| Compound | Symmetry | Theory | Result |
|---|---|---|---|
| Sr4Ag3Au5 | Pm | r²SCAN | resistivity times mean free path along worst axis 27.8 ×10⁻¹⁶ Ω m² |
| LaPd4Se2 | P4_2/mnm | r²SCAN | states at the Fermi level 0.51 per eV per atom |
| A15 Zr3Sn | - | r²SCAN | states at the Fermi level 1.00 per eV per atom |
| Al5P2As3 | C2 | GFN1-xTB (tight binding) | lowest optical phonon at the zone centre (negative if imaginary) 95.99 cm⁻¹ |